Calculated properties

We ran r2SCAN+rVV10 on BiBa6Se2At3 (space group C2/m, monoclinic) and found that its mean net atomic charge of Ba from Bader analysis is 1.27 e, its mean net atomic charge of Bi from Bader analysis is -1.88 e, its mean net atomic charge of Se from Bader analysis is -1.55 e and its mean net atomic charge of At from Bader analysis is -0.89 e.